Simulation summary

Q: What does DFT-r2SCAN give for ErBi2O4Cl (space group P4/mmm)?
A: The average LO phonon energy is 48 meV.

Task: estimate the DFT-r2SCAN result for Tb3CuSiS7 (space group P6_3).
Answer: average LO phonon energy 31 meV

Q: What does DFT-r2SCAN give for GaIrS (space group Pmn2_1)?
A: The average LO phonon energy is 24 meV.

Task: estimate the r2SCAN+rVV10 and r2SCAN result for WMoSe4 (space group P-6m2).
Answer: average LO phonon energy 35 meV

Task: estimate the DFT-r2SCAN result for AgMg2AlS4 (space group I-42m).
Answer: average LO phonon energy 50 meV

Q: What does r2SCAN+rVV10 and r2SCAN give for lead chloroiodide (space group Pnma)?
A: The average LO phonon energy is 17 meV.

Task: estimate the DFT-r2SCAN result for ZnAl2Se4 (space group I-4).
Answer: average LO phonon energy 37 meV

Q: What does r2SCAN+rVV10 and r2SCAN give for Ag2MgSnTe4 (space group I-42m)?
A: The average LO phonon energy is 24 meV.

Task: estimate the DFT-r2SCAN result for Cu2ZnHfS4 (space group I-42m).
Answer: average LO phonon energy 35 meV

Q: What does DFT-r2SCAN give for Al5As3S3 (space group Pmm2)?
A: The average LO phonon energy is 47 meV.

Task: estimate the DFT-r2SCAN result for yttrium oxide nitrate hydroxide (space group P2_1).
Answer: average LO phonon energy 57 meV

Q: What does DFT-r2SCAN give for wurtzite zinc monoxide (space group P6_3mc)?
A: The average LO phonon energy is 70 meV.